[r²SCAN] Li5Sb4Si (space group C2/m, monoclinic), (001) face, alternative slab cut: surface energy = 0.4 J/m²
[r²SCAN+rVV10] KPt4Ge2 (space group P42/mnm), (100) surface: surface energy = 1.1 J/m²
[r²SCAN] rubidium zinc arsenide (RbZn4As3) (space group P4/mmm, tetragonal), (103) face: surface energy = 0.3 J/m²
[r²SCAN+rVV10] aluminum phosphide (space group P4_2/mnm, tetragonal), (201) face: surface energy = 1.0 J/m²
[r²SCAN] L10 GaTi (space group P4/mmm, tetragonal), (101) face: surface energy = 1.7 J/m²
[GGA-PBEsol] Pd8Cu2In (space group C2/m), (100) surface, 13.2 Å film: surface energy = 1.9 J/m²
[r²SCAN+rVV10] Mg3(PO4)2·8H2O (space group C2/c, monoclinic), (010) face: surface energy = 0.3 J/m²
[r²SCAN] Sr2Ag2Al intermetallic (space group Immm, orthorhombic), (110) face: surface energy = 0.6 J/m²
[r²SCAN] Au2TiAl intermetallic (space group Fm-3m, cubic), (110) face: surface energy = 1.4 J/m²
[r²SCAN] Ti8NiCu3 intermetallic (space group P4/mmm, tetragonal), (111) face: surface energy = 2.0 J/m²
[r²SCAN+rVV10] CdZnAs4 (space group P21/c), (110) surface: surface energy = 0.5 J/m²
[r²SCAN] zirconium nitride (Zr2N) (space group P-31m, trigonal), (10-10) face: surface energy = 2.0 J/m²
[r²SCAN] germanium disulfide (space group Fd-3m, cubic), (100) face: surface energy = 0.1 J/m²
[r²SCAN] B20 rhodium silicide, (210) face, Si termination above Si: surface energy = 1.7 J/m²
[r²SCAN] strontium gallate (space group Ama2, orthorhombic), (011) face (remark: may be polar): surface energy = 1.2 J/m²
[r²SCAN+rVV10] AlBiCl4Se (space group I-4, tetragonal), (101) face: surface energy = 0.2 J/m²
[r²SCAN] calcium oxide (CaO3) (space group Aea2, orthorhombic), (010) face: surface energy = 0.7 J/m²
[r²SCAN] Ga(OH)2F (space group P21/c), (101) surface: surface energy = 0.7 J/m²
[r²SCAN] Ba2CuIO2 (space group P2_1/m, monoclinic), (10-1) face: surface energy = 0.3 J/m²
[r²SCAN] bismuth pyrotitanate (space group Cc, monoclinic), (10-1) face: surface energy = 0.8 J/m²
[r²SCAN] Ag2Zn(CO3)2 (space group R-3), (01-18) surface: surface energy = 0.4 J/m²
[r²SCAN] strontium copper silicide (SrCu3Si2) (space group C2/m, monoclinic), (101) face: surface energy = 1.0 J/m²
[r²SCAN] C2NbSc2Se (space group P-3m1, trigonal), (01-13) face: surface energy = 1.1 J/m²
[r²SCAN] alpha-As2BaZn2, (001) face, As termination above Zn: surface energy = 0.7 J/m²
[GGA-PBEsol] scandium nickel boride (Sc3Ni7B2) (space group P6_3/mmc, hexagonal), (10-12) face, non-spin-polarized: surface energy = 2.4 J/m²
[r²SCAN] niobium aluminum carbide (Nb3Al2C) (space group P4_132, cubic), (111) face: surface energy = 2.5 J/m²
[r²SCAN] FeNi7 intermetallic (space group Fm-3m, cubic), (110) face, a half layer of Ni termination above FeNi3: surface energy = 2.6 J/m²
[r²SCAN] tungsten molybdenum chromium nitride (WMo2CrN4) (space group P-6m2, hexagonal), (11-20) face, 5.6 Å slab: surface energy = 2.5 J/m²
[r²SCAN] Fe6AlSn (space group P4/mmm), (100) surface: surface energy = 1.9 J/m²
[r²SCAN+rVV10] Mg2CdTeSe2 (space group Cmc21), (100) surface: surface energy = 0.4 J/m²
[r²SCAN] TiMo6 (space group Fmmm), (010) surface, 11.1 Å film: surface energy = 2.9 J/m²
[r²SCAN] WMoO4 (space group P-1), (001) surface, ending in O over O and Mo: surface energy = 1.9 J/m²